{"formula": "rock-salt lithium hydride", "case": "at the r2SCAN geometry", "xc": "RPA", "bulk modulus B_0 [GPa]": 36, "measured": "bulk modulus 36 GPa (NaCl)"}
{"formula": "Y5Pb3", "sg": "P63/mcm", "xc": "r2SCAN", "bulk modulus B_0 [GPa]": 62}